{"formula": "Tm2O2(CN2)", "sg": "P-3m1, trigonal", "case": "evaluated at temperature T = 600 K", "xc": "DFT (r2SCAN)", "lattice thermal conductivity along the a axis [W/(m·K)]": 4.5, "lattice contribution to the b-axis thermal conductivity [W/(m·K)]": 4.5, "lattice thermal conductivity κl in the c direction [W/(m·K)]": 3.1}
{"formula": "Ba2ScGaSe5", "sg": "Cmc2_1, orthorhombic", "case": "evaluated at temperature T = 300 K", "xc": "r²SCAN+rVV10", "lattice thermal conductivity along the a axis [W/(m·K)]": 3.5, "lattice contribution to the b-axis thermal conductivity [W/(m·K)]": 0.98, "lattice thermal conductivity κl in the c direction [W/(m·K)]": 1.4}
{"formula": "Ba3ThSe7", "sg": "Imm2, orthorhombic", "case": "evaluated at temperature T = 300 K", "xc": "r²SCAN+rVV10", "lattice thermal conductivity along the a axis [W/(m·K)]": 1.8, "lattice contribution to the b-axis thermal conductivity [W/(m·K)]": 1.4, "lattice thermal conductivity κl in the c direction [W/(m·K)]": 1.3}
{"formula": "alpha-Bi2O3", "sg": "P2_1/c, monoclinic", "case": "evaluated at temperature T = 300 K", "xc": "DFT (r2SCAN)", "phononic part of the thermal conductivity [W/(m·K)]": 1.8, "lattice contribution to thermal conductivity in the isotopically pure limit [W/(m·K)]": 1.8, "lattice thermal conductivity of a polycrystal with 100 nm grains [W/(m·K)]": 1.5, "thermal diffusivity of the lattice [mm²/s]": 0.86, "volumetric heat capacity at constant volume [MJ/(m³ K)]": 2.14, "heat-capacity-weighted anharmonic linewidth (% of frequency)": 4.3}